Calculated properties

orthorhombic SnTi3O8 (Cmmm, No. 65) | rigid-ion Morse (force field) | unit cell volume (24 atoms) 259.9 Å³
hexagonal Ag3Sb (P-6m2, No. 187) | PET-MAD-S 1.6 (machine-learned potential) | volume of the unit cell 80.34 Å³ | number of formula units Z 1
FeB-type HfSi (Pnma, No. 62) | PET-OMAD-S (machine-learned potential) | cell volume (Z = 4) 133.8 Å³
monoclinic BaBeSnO4 (Cm, No. 8) | PBEsol | unit cell volume 221.7 Å³ | number of formula units Z 2
orthorhombic CaSc2O4 (Pnma, No. 62) | r2SCAN | cell volume V (28 atoms) 328.7 Å³
Ca2MgZnGa4Al2 (C222) | TM | cell volume V 389.7 Å³ | number of formula units Z 2
tetragonal In4P3Bi (I-42m, No. 121) | PET-OMAD-S (machine-learned potential) | volume of the unit cell (Z = 2) 447.8 Å³
tetragonal C6H8FNTe2 (P41, No. 76) | HSE06+D3 | conventional cell volume 868.3 Å³ | number of formula units Z 4
InAlSe3 (Cc) | RPBE+D3 | unit cell volume 548.5 Å³ | number of atoms in the cell 20
Nb2Sb3S4 (P21/m) | r²SCAN+D3 | unit-cell volume 810.0 Å³ | number of atoms in the cell 36
monoclinic GdCd4O(BO3)3 (Cm, No. 8) | rev-vdW-DF2 | conventional cell volume (36 atoms) 436.7 Å³
monoclinic Ti3Fe5RuSi2Ge (Cm, No. 8) | r2SCAN | volume of the conventional unit cell 283.1 Å³ | number of formula units Z 2
tetragonal AlBN2 (P-4m2, No. 115) | PBEsol | cell volume (Z = 1) 32.22 Å³ | volume per atom 8.056 Å³
monoclinic YCoF5 (C2/c, No. 15) | r²SCAN+U | volume of the conventional unit cell (28 atoms) 410.2 Å³
tetragonal Mn2Fe5Al (P4/mmm, No. 123) | r2SCAN | unit cell volume 100.2 Å³ | number of atoms in the cell 8
tetragonal WSn (I4/mmm, No. 139) | PBEsol | cell volume V 162.0 Å³ | number of atoms in the cell 8